Computed values

Formula, Space group, System, Theory, Tensile surface stress averaged over directions [N/m]
(0001)-oriented B2 Ba2 Ca1 Pt7 surface, R-3m, terminated by a half-occupied layer of Pt over Ba, r2SCAN meta-GGA, 2.9